[AM05] LaAgPt2Tl2 (space group Cccm, No. 66): density of electronic states g(E) within roughly 0.4 eV on either side of the Fermi level = 0.643 states/eV per atom